Computed values

We ran r²SCAN+rVV10 on Nb3NiO8 (Cm, No. 8) (remark: another spin order may be lower) and found that its total magnetic moment is 2.01 μB/formula unit.

We ran r²SCANh on Tl2Pb2ZrO5 (C2/m, No. 12) and found that its total magnetic moment is 0.00 μB/formula unit.

We ran DFT-r2SCAN on MgTi2CrPt4 (I4/mmm, No. 139) and found that its total magnetic moment is 2.2 μB/formula unit.

We ran DFT-HSE06 on Mg2ZrTa2O9 (R-3c, No. 167) and found that its total magnetic moment is 0.00 μB/formula unit.